| formula | space group | theory | remark | magnetic moment per formula unit [μB] |
|---|---|---|---|---|
| TaIr₅BeP | P4/mmm, #123 | DFT (r2SCAN) | - | 0.00 |
| RhAu3Sb2 | R-3m | r2SCAN+rVV10 | - | 0.00 |
| Cu₁₂GeV₄S₁₆ | R3m, #160 | DFT (r2SCAN) | the magnetic order is undecided | 2.00 |
| Fe₅CoPd₄ | Pmmm, #47 | DFT (PBEsol) | another spin order may be lower | 17.13 |
| YMnBO₅ | P1̄, #2 | r2SCAN+U | - | 0.00 |
| Cs₄KAu₄Br | P4/mmm, #123 | r2SCAN+rVV10 | - | 0.00 |
| AgGa3Sb2Te2 | P-4m2 | r2SCAN+rVV10 | - | 0.00 |
| Ag₂Fe₂ZrO₅ | P1, #1 | r2SCAN+U | - | 0.03 |
| Na2Ca(SO4)2 | C2/c | DFT (r2SCAN) | - | 0.00 |
| Ni₅Ga₆ | Immm, #71 | DFT (r2SCAN) | - | 0.00 |
| GdRh₂Zn | Fm3̄m, #225 | DFT (PBE) | - | 0.00 |
| La₂ZnO₂Te₂ | P4̄m2, #115 | HSEsol | - | 0.00 |